Computed values

tetragonal RaAgSF (P4/nmm, no. 129)
functional: rSCAN
conventional cell volume (Z = 2): 178.3 Å³

tetragonal RbTl2TaSe4 (I-42m, no. 121)
functional: LDA
cell volume (Z = 2): 471.9 Å³